Crystal	Symmetry	Theory	Result
dichromium carbide	R-3m	r²SCAN	unit cell volume (hexagonal axes) 98.46 Å³; number of formula units Z 3
AuSbSn	P4/nmm	HSE06	conventional cell volume 147.3 Å³; number of atoms in the cell 6; volume per atom 24.56 Å³
GeAs	P63mc	r²SCAN+D4	unit-cell volume 184.6 Å³; number of formula units Z 4
zincblende SnGe	-	r²SCAN	conventional cell volume 230.0 Å³; number of formula units Z 4; volume per atom 28.75 Å³
Ca3InNSb2	Immm	PBEsol	unit cell volume (Z = 2) 339.5 Å³
scandium sesquioxide	Pbca	PET-OMat-S (machine-learned potential)	volume of the conventional unit cell 469.8 Å³; number of atoms in the cell 40
Ru7Cu	Fm-3m	WC	volume of the conventional unit cell (Z = 4) 425.4 Å³; volume per atom 13.29 Å³
V3Al	Pm-3n	PET-OMAD-S (machine-learned potential)	unit cell volume (Z = 2) 107.3 Å³